DFT (PBEsol) predicts that a neutral Ba interstitial in matlockite-type BaFCl (space group P4/nmm) (24-atom cell) has a calculated largest gap near EF of 3.775 eV and a calculated E_gap (HOMO-LUMO) of 0.000 eV.